{"formula": "Ag₂GaSe₂Br", "sg": "#119", "xc": "HSE06", "unit cell volume [Å³]": 320.8, "number of atoms in the cell": 12}
{"formula": "trirutile zinc tantalate", "xc": "r2SCANh", "volume of the unit cell [Å³]": 205.2, "number of formula units Z": 2}
{"formula": "CuAu-type MgIn", "xc": "WC", "unit cell volume [Å³]": 45.21, "number of formula units Z": 1}
{"formula": "Al₄PAs₃", "sg": "#6", "xc": "MACE-MPA-0 (machine-learned potential)", "unit cell volume [Å³]": 182.5, "number of formula units Z": 1}